Computed values

| Formula | Symmetry | Functional | Result |
|---|---|---|---|
| CoAuCuBi3 | P-3m1 | MACE-MPA-0 (machine-learned potential) | unit-cell volume 269.6 Å³; number of formula units Z 2 |
| MgTe2F10 | Ibam | r²SCAN+rVV10 | unit-cell volume 702.0 Å³; number of atoms in the cell 52; volume per atom 13.50 Å³ |
| Tl2PbCdSe4 | I222 | r²SCAN+rVV10 | unit-cell volume (Z = 2) 420.3 Å³; volume per atom 26.27 Å³ |
| WSiGe | Pmmn | r²SCAN | unit-cell volume 170.8 Å³; number of formula units Z 4 |